Calculated properties

formula & space group & system & method & work function [eV] \\
\hline
tetragonal Sr₂AuAl₇ & P4mm, #99 & (100) slab, terminated by SrAuAl₃ over SrAl₄ & r²SCAN & 3.79 \\